First-principles data

## AgCuZnGeTe4 (space group I-4), (001)-plane biaxial strain: -1.5%
MACE-MPA-0 (machine-learned potential) results
total energy per atom referenced to zero strain: 1.703 meV/atom
average in-plane stress (σxx + σyy)/2 (tensile > 0): -0.606 GPa

## SrAu10Bi (space group Pmmm)
r²SCAN results
ωp: 4.15 eV
Fermi velocity vF (rms): 6.61 ×10⁵ m/s
interconnect figure of merit ρλ: 20.2 ×10⁻¹⁶ Ω m²
minimum unscreened plasma frequency: 3.52 eV
max. plasma freq.: 5.05 eV
resistivity × MFP along the best axis: 14.5 ×10⁻¹⁶ Ω m²

## Cs2SnZn2Te4 (space group C2/m), (010) surface, 6.7 Å film
HSE06 results
VBM depth below vacuum: 3.3 eV

## anatase titania (space group I41/amd), -1.5% strain along [100], no Poisson relaxation
HSE06 results
calculated energy band gap: 3.8 eV
expt.: unstrained TiO2 (anatase, I41/amd): band gap = 3.3 eV (298 K, stated as direct)

## Li2MgSbH (space group P4/mmm)
r²SCAN results
volume: 15 Å³ per atom

## orthorhombic gadolinium nickelate
r²SCAN results
Ni–O nearest-neighbor distance: 1.93 Å
Gd–O nearest-neighbor distance: 2.29 Å

## A15 Nb3Au
r²SCAN results
electronic density of states at the Fermi level N(EF): 1.39 per eV per atom

## CaFe2O4-type strontium yttrium oxide, Vac(O)^× center, 4c site (0.37, 0.25, 0.52), under O-rich conditions
r²SCAN results
ΔEf: 7.1 eV

## K3BP2 (space group C2/c), holes
r2SCAN + SOC results
peak thermoelectric power factor per relaxation time at 300 K: 11 ×10¹⁰ W/(m K² s)
peak thermoelectric power factor per relaxation time at 600 K: 22 ×10¹⁰ W/(m K² s)
peak thermoelectric power factor per relaxation time at 900 K: 27 ×10¹⁰ W/(m K² s)

## NbWS3Se (space group P3m1)
r2SCAN+D3(BJ) results
DOS within ~0.2 eV of EF: 0.452 states/eV per atom

## K2TaBr6 (space group Fm-3m)
r²SCAN results
ΔHf: -1.6 eV atom⁻¹

## In2AlN3 (space group Cmc21), electron self-trapping
r²SCAN results
remark: no self-trapped carrier was found
polaron binding energy: 0.00 eV

## hexagonal SrIn2P2 (0001)/monoclinic InNbO4 (010) stack
r2SCAN+rVV10 with HSE06 band edges results
VBO (SrIn2P2 relative to InNbO4): 3.57 eV
CBO (SrIn2P2 relative to InNbO4): -0.30 eV

## Ta5P4 (space group I4/m)
r²SCAN results
ε′(633 nm): 2.9
imaginary part of the dielectric constant at a wavelength of 633 nm: 18

## BaAg2Te2 (space group Pnma)
HSE06 results
calculated smallest valence-to-conduction band separation at the same k-point: 1.48 eV

## Rh4Zn3Ge (space group P4/mmm)
r²SCAN results
EFG tensor eigenvalue Vzz for Rh: 2.67 ×10²¹ V/m²
Rh-site field-gradient asymmetry parameter: 0.86
EFG tensor eigenvalue Vzz for Ge: 0.58 ×10²¹ V/m²
Ge-site field-gradient asymmetry parameter: 0.00
absolute value of eQV_zz/h at the germanium nucleus: 2.73 MHz
highest Ge NQR frequency: 0.456 MHz

## Y10ZnIn (space group I4/mmm)
optB88-vdW results
calculated energy band gap: 0.0 eV

## RhPt5 (space group C2/m)
r²SCAN results
mean Rh spin magnetic moment including the spin polarization it induces: 1.08 μ_B

## gasparite-(La) (lanthanum arsenate)
HSE06 results
lattice contribution to the a-axis thermal conductivity at 300 K (HSE06 + BTE): 2.76 W/mK
κph,b (300 K, HSE06 BTE): 2.32 W/mK
phonon thermal conductivity along c at 300 K from Boltzmann transport calculations with the HSE06 hybrid functional: 2.53 W/mK
MFP below which phonons contribute 50% of κ_lat at 300 K (HSE06, BTE): 12.1 nm
orientation-averaged phonon thermal conductivity at 300 K excluding phonon-isotope scattering (BTE with the HSE06 hybrid functional): 2.45 W/mK
proportion of heat-carrying phonon scattering due to 4-phonon interactions at 300 K (Peierls-Boltzmann equation, HSE06 hybrid functional): 10.2 %

## Pt3RhCu2Al6 (space group I4mm)
PBEsol results
DOS within ~0.4 eV of EF: 0.348 states/eV per atom
maximum phonon frequency at Γ (simulation cell): 342.4 1/cm

## CdZn3Sb8 (space group C2), temperature: 900, bands: hse06, carriers: electrons, doping: 19
phonons at Γ and the response to a field (r2SCAN) results
static relative permittivity supplied to AMSET: 13.7
effective polar optical phonon energy: 17 meV

## BeZnGe2As4 (space group I-4), Fe(Zn) center, at the chemical potential limit most favorable to the defect
r2SCAN with HSE06 band edges results
formation energy E_f of the defect with charge +2 for a Fermi level at the top of the valence band: 1.41 eV
formation energy E_f of the defect with charge +1 for a Fermi level at the top of the valence band: 0.63 eV
formation energy E_f of the defect with charge 0 for a Fermi level at the top of the valence band: 0.68 eV
formation energy E_f of the defect with charge -1 for a Fermi level at the top of the valence band: 1.47 eV
formation energy E_f of the defect with charge -2 for a Fermi level at the top of the valence band: 3.19 eV

## PbFCl-type lanthanum fluoride selenide (space group P4/nmm)
r2SCAN shifted to the HSE06 gap results
RI at 589 nm (polarization ⊥ c): 2.67
refractive index nc at 589 nm: 2.44

## Fe2Rh (space group Cmcm)
r²SCAN results
average partial charge on iron by Bader partitioning: 0.36 e
average partial charge on rhodium by Bader partitioning: -0.72 e

## cesium pentafluoroaluminate (Cs2AlF5) (space group P4/mmm)
LDA results
remark: without LO-TO splitting
highest optical phonon frequency at Γ: 638 1/cm

## TiSi2 (001) (Fddd) grown on trigonal SrMg2Bi2 (0001)
r2SCAN+rVV10 results
shortest interatomic distance across the interface: 2.59 Å
interface dipole: 0.26 eV

## MgZnO2 (space group Pmc21), Vac(Zn)^× center, Zn-rich
r²SCAN results
ΔEf: 6.7 eV

## c-zirconium(IV) nitride (space group I-43d)
vdW-DF3-opt2 results
calculated smallest valence-to-conduction band separation at the same k-point: 0.76 eV
expt.: band gap = 1.6 eV (cubic (c-Zr3N4))

## Mg2ZnO3 (space group Cmc21), V on Mg's site
HSE06 results
remark: further charges may be stable
(3+/2+) level relative to the valence band maximum: 0.47 eV
(3+/2+) level's depth below the conduction band minimum: 3.83 eV
(2+/+) level relative to the valence band maximum: 1.71 eV
(2+/+) level's depth below the conduction band minimum: 2.59 eV

## orthorhombic lead dibromide
r2SCAN+rVV10 results
bulk modulus divided by modulus of rigidity: 2.74
longitudinal wave velocity: 2.44 km s⁻¹
transverse wave speed cT: 1.21 km s⁻¹
Debye velocity: 1.36 km s⁻¹
Debye temperature: 130 K
minimum lattice contribution to the thermal conductivity: 0.28 W/mK

## Ta6Zn7 (space group R-3m)
r²SCAN results
volume: 15 Å³ per atom

## NbMnFe4 (space group F-43m)
r²SCAN results
relative change in magnetic moment per unit volumetric strain, (dM/M)/(dV/V): 0.93
hydrostatic bulk modulus: 161 GPa